Computed values

formula  space group  method  result
Na3PrNd2Te6  C2/m  r2SCAN+rVV10 shifted to the HSE06 gap  zero-frequency electronic refractive index 2.65; high-frequency relative permittivity 7.03; RI at 589 nm 3.06; double refraction at long wavelengths 0.170; 589 nm birefringence 0.321; direct absorption onset at α = 1 μm⁻¹ 2.65 eV
ZnAl2TeSe3  P1  r2SCAN+rVV10 shifted to the HSE06 gap  zero-frequency electronic refractive index 2.49; high-frequency relative permittivity 6.18; RI at 589 nm 2.64; double refraction at long wavelengths 0.019; 589 nm birefringence 0.030; V-number 13